First-principles data

Mg4CoIn in Immm was studied in r²SCAN, where its modulus of rigidity equals 25.3 GPa, its Young's modulus of elasticity equals 64.6 GPa, its negative ratio of transverse to axial strain equals 0.28, its mass density equals 3.69 g/cm³, its bulk modulus of elasticity equals 48.0 GPa and its universal anisotropy equals 1.4. Within GGA-PBEsol, Ta4TiVN6 in P-6, #174 is found to have a softest optical mode frequency at q = 0 (negative if unstable) of 151.2 cm⁻¹, an ab-plane electron-phonon resistivity at room temperature of 21.44 uOhm cm, a phonon resistivity ρ_ph parallel to c at room temperature of 17.47 uOhm cm, an electron-phonon coupling constant λ of 0.227 and a mean free path l_e of conduction electrons at room temperature of 15.11 nm. MgNb3Ir4 in P4/mmm was studied in r²SCAN, where its interband ε_2 at 0.5 eV equals 59, its interband ε_2 at 0.75 eV equals 32, its interband ε_2 at 1 eV equals 14, its interband ε_2 at 1.25 eV equals 9.8, its interband ε_2 at 1.5 eV equals 14 and its interband ε_2 at 2 eV equals 27. Within r2SCAN with HSE06 band edges, an O self-interstitial in pre-perovskite PbTiO3 in I4/m, #87 (optimal growth conditions for forming the defect) (remark: further charges may be stable) is found to have a ΔH_f (E_F = E_VBM + E_g/2) of 1.60 eV. Hole carriers in Ag2Ga2TeSe3 in C2, #5 was studied in HSE06 with spin–orbit coupling, where its Seebeck coefficient S at room temperature and doping concentration 1e+18 cm⁻³ equals 402 μV/K, its Seebeck coefficient S at room temperature and doping concentration 1e+19 cm⁻³ equals 221 μV/K, its Seebeck coefficient S at room temperature and doping concentration 1e+20 cm⁻³ equals 106 μV/K and its Seebeck coefficient S at room temperature and doping concentration 1e+21 cm⁻³ equals 49 μV/K. K3Na(NO3)2 in P-3m1, #164 was studied in r2SCAN shifted to the HSE06 gap, where its absorption threshold for vertical transitions at α = 1 μm⁻¹ equals 3.23 eV, its theoretical offset of the absorption onset above the band gap equals 0.22 eV, its absorption threshold for vertical transitions at α = 10 μm⁻¹ equals 3.23 eV, its linear absorption coefficient (direct transitions, 589 nm) equals 0.00 per μm and its limiting efficiency of a 0.5-micrometre-thick solar cell based on the direct absorption spectrum equals 1.2 %. grumiplucite (Bi2HgS4) in C2/m was studied in r2SCAN+rVV10, where its mass density equals 6.99 g/cm³, its energy above the convex hull of competing phases equals -11 meV/atom and its atomisation energy per atom equals 3.00 eV per atom. When it is measured, the density is 7.02 g/cm³ (grumiplucite, calculated from X-ray cell). Ta4N5 in I4/m, #87 (temp. 600 K) was studied in r²SCAN, where its phonon frequency below which 50% of the heat is carried equals 78 cm⁻¹ and its phonon frequency below which 90% of the heat is carried equals 162 cm⁻¹.